First-principles data

| Crystal | Symmetry | Theory | Result |
|---|---|---|---|
| cubic CrIn₄ | #229 | DFT-LDA | unit cell volume 225.4 Å³; number of atoms in the cell 10 |
| orthorhombic VRuB₃ | #63 | r2SCAN meta-GGA | unit-cell volume (20 atoms) 171.8 Å³ |
| CaAu2In | P63/mmc | SevenNet-l3i5 (machine-learned potential) | unit cell volume (Z = 2) 185.0 Å³; volume per atom 23.13 Å³ |
| BaZrNbSe5 | P-1 | r2SCAN meta-GGA | unit cell volume 930.2 Å³; number of atoms in the cell 32 |